Calculated properties

1. alpha-quartz-type ferric orthophosphate: Boltzmann equation in r2SCAN+U κ_C/(κ_P + κ_C) at T = 300 K (r2SCAN+U phonon BTE) 25.43 %, r2SCAN+U average phonon linewidth-to-frequency ratio at 300 K 4.9 %